First-principles data

R3̄m HgIn (011̄2)/R3̄c Ga₂O₃ (011̄2) interface | r2SCAN+rVV10 with HSE06 band edges (remark: this method failed a lab check: a barrier's change between two metals on one substrate) | Schottky barrier Φn 0.66 eV | Schottky barrier Φp 3.98 eV
AlCZr₂ (P6₃/mmc), at the lattice parameters of Ti₂AlC | DFT-PBEsol | ab-plane electron-phonon resistivity at room temperature 39.56 micro-ohm cm | phonon-limited resistivity along the c axis at room temperature 74.42 micro-ohm cm | electron-phonon coupling strength λ 0.977 | mean free path of electrons at room temperature 2.821 nm
CsCuO (Cmcm) | TASK | calculated min. direct gap minus Eg (TASK mGGA) 0.00 eV
Cu2InGaS4 (I-4) | r2SCAN + spin-orbit coupling (remark: The undoped crystal's own electrons and holes change the coefficient by 10 μV/K or more up to 10¹⁹ per cm³ at 900 K, and the second set's often at heavier doping and lower temperature too. Those values hang on the gap, and on giving electrons and holes the same relaxation time. r2SCAN usually makes a gap too narrow. HSE06 gives these bands a gap of 1.67 eV) | Seebeck coefficient S (undoped, DOS scattering, 600 K) -627 uV/K | Seebeck coefficient S (undoped, DOS scattering, 900 K) -400 uV/K